First-principles data

Calculations on Ca2Bi2O7 (P-1) with PBEsol (remark: without LO-TO splitting) yield a highest phonon wavenumber at q = 0 (without LO–TO splitting) of 661 1/cm.
Calculations on tetragonal BaAuGe3 (I4mm, no. 107) with r2SCAN yield a modulus of rigidity of 39.2 GPa, a tensile modulus of 99.0 GPa, a negative ratio of transverse to axial strain of 0.26, a D_calc of 8.06 g/cc, a bulk modulus of 69.1 GPa and a universal anisotropy index A^U of 0.09.
Calculations on tetragonal Fe2AlSn (P4/nmm, no. 129) with r2SCAN yield a D_calc of 6.53 g/cc, a decomposition energy (negative if stable) of 76 meV per atom, an energy of cohesion of 4.14 eV atom⁻¹ and a total DOS at the Fermi energy of 0.44 per eV per atom.
With r²SCAN+rVV10, we obtain for tetragonal ordered ZnGe0.5Si0.5As2 (I-4, no. 82) a modulus of rigidity of 46 GPa and a tensile modulus of 115 GPa.
With r2SCAN, we obtain for monoclinic ordered RuSb1.5P0.5 (Pm, no. 6) a modulus of rigidity of 93.2 GPa, a tensile modulus of 228 GPa, a negative ratio of transverse to axial strain of 0.22, a D_calc of 8.37 g/cc, a bulk modulus of 135 GPa and a universal anisotropy index A^U of 0.47.
With r2SCAN, we obtain for orthorhombic La4FeSn8 (Pmm2, no. 25) a ΔE_f of -0.63 eV atom⁻¹.
With r²SCAN+U, we obtain for trigonal Li6MnV2O6 (P-3m1, no. 164) a modulus of rigidity of 80 GPa and a tensile modulus of 197 GPa.
With r2SCAN, we obtain for Zr4O5N2 (I4cm) a highest linear electro-optical (Pockels) coefficient of 0.57 pm/V, a maximum electro-optic figure of merit n³r of 8.33 pm/V and a highest n³r normalized by the relative permittivity in the field direction of 0.33 pm/V.